DFT results

Cu2S3Sn (Cmc21, #36)
functional: r2SCAN
vibrational entropy (50 K): 25.8 J/(mol K)
vibrational entropy (100 K): 70.8 J/(mol K)
vibrational entropy (200 K): 145.8 J/(mol K)
vibrational entropy (298 K): 198.0 J/(mol K)
vibrational entropy (600 K): 298.2 J/(mol K)
vibrational entropy (1000 K): 373.8 J/(mol K)
experiment: Cu2S3Sn (phase not stated): standard entropy = 196.3 J/(mol K) (298 K, EMF)

Ag3NbTe4 (P-43m, #215)
functional: r²SCAN+rVV10
vibrational entropy (50 K): 72.8 J/(mol K)
vibrational entropy (100 K): 159.2 J/(mol K)
vibrational entropy (200 K): 277.6 J/(mol K)
vibrational entropy (298 K): 353.6 J/(mol K)
vibrational entropy (600 K): 490.4 J/(mol K)
vibrational entropy (1000 K): 592.0 J/(mol K)

B6Ba6O18SrZr (R-3, #148)
functional: r2SCAN
vibrational entropy (50 K): 70 J/(mol K)
vibrational entropy (100 K): 218 J/(mol K)
vibrational entropy (200 K): 483 J/(mol K)
vibrational entropy (298 K): 685 J/(mol K)
vibrational entropy (600 K): 1126 J/(mol K)
vibrational entropy (1000 K): 1498 J/(mol K)

As2MnSr2 (Ibam, #72)
functional: r²SCAN+rVV10
vibrational entropy (50 K): 24.0 J/(mol K)
vibrational entropy (100 K): 73.0 J/(mol K)
vibrational entropy (200 K): 145.5 J/(mol K)
vibrational entropy (298 K): 192.5 J/(mol K)
vibrational entropy (600 K): 278.0 J/(mol K)
vibrational entropy (1000 K): 341.0 J/(mol K)

Ruddlesden-Popper MnO4Sr2
functional: r²SCAN+U
vibrational entropy (50 K): 7.0 J/(mol K)
vibrational entropy (100 K): 32.9 J/(mol K)
vibrational entropy (200 K): 93.8 J/(mol K)
vibrational entropy (298 K): 145.6 J/(mol K)
vibrational entropy (600 K): 254.1 J/(mol K)
vibrational entropy (1000 K): 340.2 J/(mol K)

Fe3H6O14RbSe2 (R-3m, #166)
functional: r²SCAN+U
vibrational entropy (50 K): 31 J/(mol K)
vibrational entropy (100 K): 112 J/(mol K)
vibrational entropy (200 K): 283 J/(mol K)
vibrational entropy (298 K): 434 J/(mol K)
vibrational entropy (600 K): 770 J/(mol K)
vibrational entropy (1000 K): 1056 J/(mol K)

CoCrO6Sb (P42nm, #102)
functional: r²SCAN+U
vibrational entropy (50 K): 3.6 J/(mol K)
vibrational entropy (100 K): 20.7 J/(mol K)
vibrational entropy (200 K): 74.7 J/(mol K)
vibrational entropy (298 K): 129.6 J/(mol K)
vibrational entropy (600 K): 257.4 J/(mol K)
vibrational entropy (1000 K): 365.4 J/(mol K)

CN2Ni (P63/mmc, #194)
functional: r2SCAN
vibrational entropy (50 K): 2.0 J/(mol K)
vibrational entropy (100 K): 11.6 J/(mol K)
vibrational entropy (200 K): 38.0 J/(mol K)
vibrational entropy (298 K): 61.6 J/(mol K)
vibrational entropy (600 K): 114.0 J/(mol K)
vibrational entropy (1000 K): 158.8 J/(mol K)

cubic CdSe (F-43m, #216)
functional: r²SCAN+rVV10
vibrational entropy (50 K): 17.4 J/(mol K)
vibrational entropy (100 K): 38.0 J/(mol K)
vibrational entropy (200 K): 67.4 J/(mol K)
vibrational entropy (298 K): 86.2 J/(mol K)
vibrational entropy (600 K): 120.4 J/(mol K)
vibrational entropy (1000 K): 145.8 J/(mol K)
experiment: CdSe (hexagonal, P63mc): standard entropy = 83.3 J/(mol K) (298 K)

LaOS (Cmce, #64)
functional: r2SCAN
vibrational entropy (50 K): 6.6 J/(mol K)
vibrational entropy (100 K): 24.0 J/(mol K)
vibrational entropy (200 K): 57.0 J/(mol K)
vibrational entropy (298 K): 81.6 J/(mol K)
vibrational entropy (600 K): 130.5 J/(mol K)
vibrational entropy (1000 K): 167.7 J/(mol K)

MgTiTeO6 (P-31c)
functional: r2SCAN
vibrational entropy (50 K): 6.3 J/(mol K)
vibrational entropy (100 K): 28.8 J/(mol K)
vibrational entropy (200 K): 87.3 J/(mol K)
vibrational entropy (298 K): 144.0 J/(mol K)
vibrational entropy (600 K): 274.5 J/(mol K)
vibrational entropy (1000 K): 382.5 J/(mol K)

B2GeNiO6 (R-3, #148)
functional: r²SCAN+U
vibrational entropy (50 K): 3 J/(mol K)
vibrational entropy (100 K): 18 J/(mol K)
vibrational entropy (200 K): 67 J/(mol K)
vibrational entropy (298 K): 118 J/(mol K)
vibrational entropy (600 K): 244 J/(mol K)
vibrational entropy (1000 K): 357 J/(mol K)

C4H5LiO6 (P21, #4)
functional: r²SCAN+rVV10
vibrational entropy (50 K): 19 J/(mol K)
vibrational entropy (100 K): 54 J/(mol K)
vibrational entropy (200 K): 122 J/(mol K)
vibrational entropy (298 K): 181 J/(mol K)
vibrational entropy (600 K): 334 J/(mol K)
vibrational entropy (1000 K): 486 J/(mol K)

Mn3Cr4CmO12 (Im-3, #204)
functional: r²SCAN+U
vibrational entropy (50 K): 0.11 k_B per atom
vibrational entropy (100 K): 0.45 k_B per atom
vibrational entropy (200 K): 1.27 k_B per atom
vibrational entropy (298 K): 2.04 k_B per atom
vibrational entropy (600 K): 3.81 k_B per atom
vibrational entropy (1000 K): 5.27 k_B per atom

KAuS (Cmcm)
functional: r²SCAN+rVV10
vibrational entropy (50 K): 26.7 J/(mol K)
vibrational entropy (100 K): 57.3 J/(mol K)
vibrational entropy (200 K): 99.0 J/(mol K)
vibrational entropy (298 K): 126.3 J/(mol K)
vibrational entropy (600 K): 177.0 J/(mol K)
vibrational entropy (1000 K): 214.8 J/(mol K)

Ni2O4Ti (Fd-3m, #227)
functional: r²SCAN+U
vibrational entropy (50 K): 3.5 J/(mol K)
vibrational entropy (100 K): 21.7 J/(mol K)
vibrational entropy (200 K): 73.5 J/(mol K)
vibrational entropy (298 K): 120.4 J/(mol K)
vibrational entropy (600 K): 225.4 J/(mol K)
vibrational entropy (1000 K): 310.1 J/(mol K)